Calculated properties

| formula | space group | system | experimental value | theory | remark | result |
|---|---|---|---|---|---|---|
| rhombohedral CdGa4Bi4S | #160 | - | - | Meep, on r2SCAN+rVV10 | - | dense L/S contrast of the mask 92.6 %; two-pitch best-focus delta of the mask 14.0 nm |
| monoclinic manganese bismuth telluride | #12 | - | - | r2SCAN+rVV10 | - | DOS-weighted average of E − E_VBM over occupied Te 5s states -10.83 eV; tellurium 5p occupation number per atom 4.5; DOS-weighted average of E − E_VBM over occupied Te 5p states -2.41 eV |
| Sc2Ru2Si2C | C2/m | - | - | DFT-r2SCAN | - | imaginary part of the interband dielectric function at 3 eV 14; imaginary part of the interband dielectric function at 5 eV 9.1 |
| orthorhombic CsK2MgBr5 | #71 | - | - | r2SCAN+rVV10 shifted to the HSE06 gap | - | direct absorption edge (α = 1 μm⁻¹) 5.32 eV; calculated energy difference ΔE (absorption onset minus band gap) 0.20 eV; direct absorption edge (α = 10 μm⁻¹) 6.22 eV; direct optical absorption coefficient α at λ = 589 nm 0.00 per μm; photovoltaic efficiency limit of a 0.5 μm film from direct optical transitions 0.0 % |
| HPC-bismuth trioxide | - | compare: structure | Bi2O3 (α, monoclinic, P21/c): band gap = 2.85 eV | DFT-PBEsol | - | GGA-PBEsol bandgap E_g 1.49 eV |
| Ca2ZnO3 | Immm | holes | - | HSE06 with spin–orbit coupling | - | thermopower at 900 K for a doping level of 1e+18 cm⁻³ 871 μV K⁻¹; thermopower at 900 K for a doping level of 1e+19 cm⁻³ 672 μV K⁻¹; thermopower at 900 K for a doping level of 1e+20 cm⁻³ 474 μV K⁻¹; thermopower at 900 K for a doping level of 1e+21 cm⁻³ 276 μV K⁻¹ |
| NbS3 | P21/c | - | - | r2SCAN+rVV10 | - | Bader volume averaged over Nb sites 12.2 Å3; Bader volume averaged over S sites 21.6 Å3 |
| tetragonal zirconium oxide | #137 | point defect Co_{i} | - | DFT-HSE06 | further charges may be stable | luminescence band width at 300 K for capture of a hole by the defect with charge +1 0.62 eV |